{"formula": "RhNi2Al4", "sg": "C2/m", "xc": "DFT-PBEsol", "volume of the unit cell [Å³]": 187.9, "number of formula units Z": 2}